Calculated properties

- Sm2Ni2Si2I (space group P-4m2): r2SCAN meta-GGA unit cell volume (7 atoms) 156.7 Å³
- cubic germanium monotelluride (space group Fm-3m): optB88-vdW unit cell volume (8 atoms) 226.2 Å³